Simulation summary

When Al3 As2 Cu1 Se2 [P-4m2, no. 115] is calculated with r2SCAN with spin–orbit coupling (remark: The undoped crystal's own electrons and holes change the coefficient by 10 μV/K or more up to 10¹⁸ per cm³ at 900 K, and the second set's often at heavier doping and lower temperature too. Those values hang on the gap, and on giving electrons and holes the same relaxation time. r2SCAN usually makes a gap too narrow. HSE06 gives these bands a gap of 1.97 eV), the undoped Seebeck coefficient (900 K) is -489 μV/K.